First-principles data

HfCoPt2 (I4/mmm); r2SCAN meta-GGA; site moments (Hf) -0.12 μB; site moments (Co) 1.91 μB; site moments (Pt) 0.12 μB
Y3Ni2Sn4 (C2/m); r2SCAN meta-GGA; unscreened plasma energy of free electrons 2.60 eV; least unscreened plasma energy over polarisations 2.19 eV; lowest plasmon 13.83 eV; sunlight absorbed by an opaque piece 49 %; daylight through a 10 nm film 35 %; width of hyperbolic range 0.00 eV
Ti2MoIn (P4/mmm); r2SCAN meta-GGA; field gradient Vzz (Ti) 0.65 ×10²¹ V/m²; field gradient's asymmetry (Ti) 0.00; quadrupole coupling size (Ti) 3.88 MHz; highest NQR line (Ti) 0.831 MHz; field gradient Vzz (Mo) 10.7 ×10²¹ V/m²; field gradient's asymmetry (Mo) 0.00
Al2Si2O5(OH)4 (Cc); r²SCAN+rVV10; vibrational free energy (50 K) 146 meV/atom; vibrational free energy (100 K) 146 meV/atom; vibrational free energy (200 K) 141 meV/atom; vibrational free energy (298 K) 132 meV/atom; vibrational free energy (600 K) 76 meV/atom; vibrational free energy (1000 K) -45 meV/atom
Nb3MoRu2 (P4/mmm), +1% biaxial strain in the (001) plane; GGA-PBEsol; volume 16 Å³ per atom
BaMg2Hf2O7 (I4/mmm), mobile holes (h⁺); HSE06+SOC; Seebeck coefficient at 600 K (doping 1e+18 per cm³) 718 μV/K; Seebeck coefficient at 600 K (doping 1e+19 per cm³) 520 μV/K; Seebeck coefficient at 600 K (doping 1e+20 per cm³) 322 μV/K; Seebeck coefficient at 600 K (doping 1e+21 per cm³) 131 μV/K
wolframite-type indium niobate, W_Nb center; r²SCAN with HSE06 band edges (remark: Its formation energy is below zero at every Fermi level, so either the crystal takes up this defect in bulk, or a competing phase that would limit it isn't listed); unpaired electrons (charge +1) 0.00; unpaired electrons (charge 0) 1; unpaired electrons (charge -1) 2; unpaired electrons (charge -2) 1
MoAl (Cmcm); optB88-vdW; computed band gap 0.0 eV
BaMgO2 (P4/nmm), Ba vacancy; r²SCAN with HSE06 band edges (remark: further charges may be stable); zero phonon line (electron capture at charge -1) 3.06 eV
La2AuSn2 (C2/m); r2SCAN meta-GGA; mean Bader charge (La) 1.39 e; mean Bader charge (Au) -1.23 e; mean Bader charge (Sn) -0.77 e
ordered Mg0.5Zn0.5Se (Pmc2_1), Li_Mg center; r²SCAN, against HSE06's band edges; defect's acceptor level, above the valence-band top 0.57 eV; defect's deepest level, from the nearer band edge 0.57 eV; peak energy of the acceptor's emission 1.89 eV; defect's classical barrier to capture 1.81 eV
AuTaF6 (P4_2/mcm); r2SCAN meta-GGA; density 6.766 g/cm³; mean distance to the nearest neighbour 1.975 Å; lattice constant a 5.048 Å; lattice constant c 9.477 Å; mean distance from the Au site to its 4 nearest neighbours 2.440 Å
YNi15Sb4 (P4/m); r2SCAN meta-GGA; bulk modulus 174 GPa
Cs2MnVBr6 (Fm-3m); HSE06 hybrid DFT; sizes of the largest moments within atomic spheres (Mn) 4.55 μB; sizes of the largest moments within atomic spheres (V) 2.65 μB
TaO2Br (Cmcm); r²SCAN+rVV10; field gradient Vzz (Ta) -51.0 ×10²¹ V/m²; field gradient's asymmetry (Ta) 0.65; quadrupole coupling size (Ta) 3907 MHz; highest NQR line (Ta) 800 MHz; field gradient Vzz (Br) -26.1 ×10²¹ V/m²; field gradient's asymmetry (Br) 0.32
Ta4MnFe (P4/nmm); r2SCAN meta-GGA; density 14.37 g/cm³; energy above competing phases 82 meV/atom; cohesive energy 6.62 eV/atom; states at Fermi level 0.66 per eV per atom